Calculated properties

Cr1 Na2 O4 Sc1 (P2/m, No. 10) by DFT-PBEsol => formation enthalpy -2.42 eV/atom
Th3P4 (I-43d), holes by HSE06 + SOC => thermopower at 900 K for a doping level of 1e+18 cm⁻³ -63 uV/K, thermopower at 900 K for a doping level of 1e+19 cm⁻³ 266 uV/K, thermopower at 900 K for a doping level of 1e+20 cm⁻³ 343 uV/K, thermopower at 900 K for a doping level of 1e+21 cm⁻³ 167 uV/K
Ta4 V3 (P6/mmm, No. 191), neutral vanadium antisite on the Ta site (14-fold site), 28-atom simulation cell, V-rich chemical potentials by PET-OMAD-S (machine-learned potential) => formation energy 0.04 eV
Ga1 Mn3 (Fm-3m, No. 225) by vdW-DF-cx (remark: not the ground state; doubtful: it includes the strain energy of another functional's geometry) => formation enthalpy 0.27 eV/atom
As2O3 (arsenious oxide) (P321, No. 150) by HSE06+D3 => calculated smallest direct gap 4.79 eV, ρ_calc 3.71 g/cc, energy above the convex hull of competing phases 82 meV atom⁻¹ [measured: As2O3 (cubic, Fd-3m): density 3.874 g/cm³; As2O3 (monoclinic, P21/c): band gap 4.0 eV]
Al1 La3 Pd3 (Cmcm, No. 63) by DFT-r2SCAN => EFG tensor eigenvalue Vzz for Al 1.11 ×10²¹ V/m², EFG asymmetry (Al) 0.42, modulus of the aluminum nuclear quadrupole coupling e²Qq/h 3.92 MHz, highest pure quadrupole resonance frequency of aluminum 1.14 MHz
O1 S3 Zn4 (P-43m, No. 215) by DFT-r2SCAN => B0 91 GPa
YInMn2O7 (Imma) by DFT-HSE06 => lowest ω_opt(Γ) (< 0 if imaginary) 17.60 1/cm
glassy (HfO2)0.761(Ta2O5)0.087(SiO2)0.152 by r2SCAN+rVV10 (remark: a learned potential made the glass; this method failed its lab check; its conductivities tend to be low) => Allen–Feldman thermal conductivity κAF at T = 600 K 0.898 W/m·K
C1 N2 O1 Sr2 (R-3m, No. 166), F at the O position, under the most favorable growth conditions for the defect by r2SCAN with HSE06 band edges (remark: further charges may be stable) => midgap formation energy -0.41 eV
Sr3Cr2Ge3O12 garnet, 300 K by r2SCAN+U => cubic force at classical thermal amplitudes (% of harmonic) 15, four-phonon share of heat-carrying phonon scattering in per cent 3, percentage contribution of tunneling to thermal conductivity 11
AgMnAuO4 (Imma) by r2SCAN+U => me* 3.70 mₑ
Ag2GaAlTe4 (I-4), Mg on Al's site, in the growth that favours it most by r2SCAN+rVV10 with HSE06 band edges => defect formation energy of the 0 charge state for EF at the valence band edge 0.88 eV, defect formation energy of the -1 charge state for EF at the valence band edge 0.93 eV
cubic antiperovskite Rb3OBr by r2SCAN+rVV10 (remark: has imaginary modes) => softest phonon mode frequency (negative if unstable) -24 1/cm, frequency of the highest phonon mode 312 1/cm, maximum longitudinal phonon frequency at the Gamma point 290 1/cm
Ag6 Ba1 In12 (R-3m, No. 166) by DFT-r2SCAN => reflectivity at 450 nm 79 %, reflectivity at 550 nm 81 %, reflectivity at 633 nm 83 %, reflectivity at 650 nm 83 %
Pd1 Si1 Ti1 (Pnma, No. 62) by PBEsol+DMFT at 600 K with a fixed double counting, paramagnetic => gap in the paramagnetic DMFT spectral function 0.0 eV, mass enhancement m*/m from DFT+DMFT 1.18, DMFT Sommerfeld coefficient Cel/T per formula unit 1.0 mJ/(mol K²), largest instantaneous local magnetic moment along one axis from DMFT 1.63 Bohr magnetons, largest long-lived local moment along one axis in paramagnetic DMFT 0.09 Bohr magnetons